Computed values

Within r2SCAN+rVV10 with HSE06 band edges, Mo0.75W0.25Se2 on WTeSe (remark: this method failed a lab check: barrier for holes) is found to have a valence-band edge of WTeSe above that of Mo0.75W0.25Se2 of 0.136 eV. Within r2SCAN+rVV10 with HSE06 band edges, a bilayer with WSTe on top of WSSe (remark: this method failed a lab check: barrier for holes) is found to have a valence-band edge of WSSe above that of WSTe of -0.576 eV.